hexagonal CuSi (space group P63/mmc); r2SCAN meta-GGA; unit cell volume (Z = 2) 55.08 Å³; volume per atom 13.77 Å³
orthorhombic ScCu2Si (space group Cmcm); r2SCAN meta-GGA; volume of the unit cell 231.8 Å³; number of formula units Z 4; volume per atom 14.49 Å³
trigonal La3Ti2AlO9 (space group P-3m1); DFT (PBE); cell volume V 179.4 Å³; number of formula units Z 1
trigonal VNbCN (space group P3m1); r2SCAN meta-GGA; unit cell volume 39.37 Å³; number of atoms in the cell 4
orthorhombic K2Th2S5 (space group Cmce); r2SCAN+rVV10; unit cell volume 938.5 Å³; number of atoms in the cell 36
rhombohedral MnTiO3 (space group R3c); DFT (PBEsol); cell volume (hexagonal axes) 313.9 Å³; number of atoms in the cell 30
wurtzite MgO (space group P63mc); rigid-ion Morse (force field); unit cell volume (4 atoms) 48.24 Å³
trigonal Hf2SSeTe2 (space group P3m1); PBE+D3(BJ); unit cell volume 154.9 Å³; number of formula units Z 1
tetragonal NbRuNiAl (space group P4mm); MACE-MPA-0 (machine-learned potential); unit cell volume (Z = 1) 57.17 Å³; volume per atom 14.29 Å³
orthorhombic Bi2SeS2 (space group Pnma); HSE06+D3; cell volume V 497.6 Å³; number of atoms in the cell 20
orthorhombic Sc3NiSi6 (space group Amm2); r2SCAN meta-GGA; unit cell volume 646.8 Å³; number of atoms in the cell 40
trigonal W3Mo3Al2C4 (space group P-3m1); DFT (PBEsol); unit cell volume 147.3 Å³; number of atoms in the cell 12
zinc-blende AlP (space group F-43m); DFT-LDA; unit cell volume (Z = 4) 161.8 Å³
orthorhombic TiWO5 (space group Amm2); PET-OMAD-S (machine-learned potential); unit cell volume 180.5 Å³; number of atoms in the cell 14; volume per atom 12.89 Å³
HfZrS4 (space group P21/m); DFT-LDA; unit cell volume 226.3 Å³; number of formula units Z 2; volume per atom 18.86 Å³
CuFeV4O12 (space group C2); r2SCAN+U; unit-cell volume 478.1 Å³; number of atoms in the cell 36
monoclinic Na3BSeS2 (space group C2/c); r2SCAN meta-GGA; volume of the unit cell (Z = 4) 604.1 Å³; volume per atom 21.57 Å³
tetragonal SiTiN2O (space group I4mm); AM05; unit-cell volume 123.4 Å³; number of atoms in the cell 10
Sr2SbH (space group P4/nmm); PET-MAD-S 1.6 (machine-learned potential); volume of the conventional unit cell 217.3 Å³; number of formula units Z 2
Ca2ZnSi2O7 (space group P-421m); HSE06+D3; cell volume (Z = 2) 298.3 Å³
orthorhombic CaZn2Ga (space group Amm2); r2SCAN meta-GGA; unit cell volume 302.4 Å³; number of formula units Z 4
trigonal Bi4Sb2S3 (space group P-3m1); r2SCAN+D3(BJ); cell volume 255.2 Å³; number of atoms in the cell 9; volume per atom 28.36 Å³
orthorhombic SnS (space group Ama2); vdW-DF3-opt2; unit cell volume 192.6 Å³; number of formula units Z 4
orthorhombic CoPdSi2 (space group Pmc21); PET-OMat-S (machine-learned potential); cell volume V (8 atoms) 106.3 Å³
2H-MoTe2 (space group P63/mmc); vdW-DF-cx; cell volume 152.8 Å³; number of formula units Z 2; volume per atom 25.46 Å³
Ba2N2H (space group C2/c); r2SCAN meta-GGA; conventional cell volume 416.2 Å³; number of atoms in the cell 20; volume per atom 20.81 Å³
tetragonal Mn2RuAuSb2 (space group P-4m2); mBEEF; volume of the unit cell (Z = 1) 118.8 Å³
bcc Li; AM05; cell volume 41.79 Å³; number of atoms in the cell 2
hcp Cu; r2SCAN meta-GGA; cell volume V 22.98 Å³; number of atoms in the cell 2
C40 NbSi2 (space group P6422); r2SCAN meta-GGA; volume of the conventional unit cell (9 atoms) 131.0 Å³; volume per atom 14.56 Å³
trigonal AgCuAl (space group P3m1); PET-OMat-S (machine-learned potential); conventional cell volume 45.38 Å³; number of atoms in the cell 3
hexagonal ScAuGe (space group P63mc); DFT (PBE); volume of the conventional unit cell 114.1 Å³; number of atoms in the cell 6; volume per atom 19.02 Å³